DFT results

Q: What does r2SCAN give for PtCo$_{3}$Fe (P2$_{1}$/m, no. 11)?
A: The magnetic moment per formula unit is 8.93 μB.

Q: What does PBEsol give for LuEuCl$_{6}$ (P$\bar{6}$, no. 174) (remark: another spin order may be lower)?
A: The magnetic moment is 6.0 μB per formula unit.

Task: estimate the r2SCAN result for TaSrRb$_{2}$O$_{3}$F$_{3}$ (R3m, no. 160).
Answer: M$_{tot}$ 0.00 μB per formula unit

Task: estimate the r2SCAN result for Al$_{3}$Mn (P$\bar{1}$, no. 2).
Answer: total spin moment 0.00 μB/formula unit

Q: What does r2SCAN give for Ni5GaP (P4/mmm)?
A: The total magnetic moment per formula unit is 0.00 μB.

Q: What does PBEsol give for Ti2CrFe (Fm-3m)?
A: The magnetic moment is 1.44 μB per formula unit.

Task: estimate the r2SCAN result for PdRb$_{2}$H$_{2}$ (Fdd2, no. 43).
Answer: magnetic moment 0.00 μB per formula unit

Q: What does r2SCANh give for Zn$_{7}$Hg$_{8}$PbO$_{16}$ (C2/m, no. 12)?
A: The magnetic moment is 0.00 μB/formula unit.

Q: What does r2SCAN give for AlNi$_{6}$Ta (P6$_{3}$/mmc, no. 194)?
A: The total spin moment per formula unit is 0.00 μB.

Task: estimate the LDA result for Mn$_{3}$Nb$_{2}$Ti (P4/mmm, no. 123) (remark: doubtful).
Answer: total magnetic moment per formula unit 0.00 μB

Task: estimate the r2SCAN+rVV10 result for Fe$_{2}$Cu$_{2}$Sr$_{4}$O$_{9}$ (P4/mmm, no. 123).
Answer: magnetic moment 0.00 μB/formula unit

Task: estimate the r2SCAN result for V2WO8 (Cm).
Answer: net moment 0.00 μB/formula unit

Task: estimate the r2SCAN result for Al$_{4}$Cr (Im$\bar{3}$m, no. 229).
Answer: net magnetic moment per f.u. 0.00 μB

Task: estimate the r2SCAN+U result for V$_{2}$MgO$_{5}$ (Cmcm, no. 63).
Answer: total spin moment 0.00 μB per formula unit

Q: What does r2SCAN+U give for Na5Mn24O48 (P4/m) (remark: the magnetic order is undecided)?
A: The magnetic moment is 77.0 μB/formula unit.

Q: What does r2SCAN give for zinc(II) oxalate (ZnC$_{2}$O$_{4}$) (P2$_{1}$/c, no. 14)?
A: The magnetic moment per formula unit is 0.00 μB.